Within MS1, ZnSnO3 [Amm2] is found to have a conventional cell volume of 170.3 Å³, a number of formula units Z of 2 and a volume per atom of 17.03 Å³.
In$_{4}$Al$_{2}$P$_{3}$As$_{3}$ [Pmm2] was studied in DFT-PBEsol, where its conventional cell volume equals 298.9 Å³ and its number of formula units Z equals 1.
PbHg3ZnS5 [R3m] was studied in MACE-MPA-0 (machine-learned potential), where its conventional cell volume (hexagonal axes) equals 814.7 Å³, its number of formula units Z equals 3 and its volume per atom equals 27.16 Å³.
HfN [I4/mmm] was studied in RPBE, where its conventional cell volume (Z = 2) equals 47.95 Å³ and its volume per atom equals 11.99 Å³.
Cd$_{2}$Hg$_{2}$S$_{3}$Te [Pc] was studied in PBEsol+D3(BJ), where its conventional cell volume equals 428.9 Å³, its number of formula units Z equals 2 and its volume per atom equals 26.80 Å³.
MgRhCuIn [Pmmm] was studied in optB86b-vdW, where its conventional cell volume (Z = 1) equals 63.11 Å³.
YScCl$_{3}$ [C2/m] was studied in HSEsol, where its conventional cell volume equals 503.4 Å³ and its number of atoms in the cell equals 20.
LiHf4Ta14Re16Bi4 [P4/mmm] was studied in DFT (r2SCAN), where its conventional cell volume (39 atoms) equals 713.7 Å³.